CuV2Se2S2 [F-43m] was studied in r²SCAN, where its Curie temperature equals 425 K, its mean field temperature equals 640 K, its Curie Weiss temperature equals 640 K and its magnon bandwidth equals 290 meV. a y-Y2Si2O7(001) slab (top layer half a plane of Y, then O and 2 O) was studied in r²SCAN, where its filled surface states above valence top equals 0.28 eV, its empty surface states below conduction bottom equals 1.07 eV and its tensile surface stress averaged over directions equals -0.4 N/m. Within r²SCAN, PbPu3 [Pm-3m, #221] is found to have an interband ε2 (0.5 eV) of 32, an interband ε2 (0.75 eV) of 29, an interband ε2 (1 eV) of 34, an interband ε2 (1.25 eV) of 30, an interband ε2 (1.5 eV) of 31 and an interband ε2 (2 eV) of 27. Within PET-OMat-S (machine-learned potential), NbTa3CN3 [P3m1] is found to have a bulk modulus of 321 GPa.